[r2SCAN] Ca₄SnAs₄ in P2₁: cell volume = 478.4 Å³, number of formula units Z = 2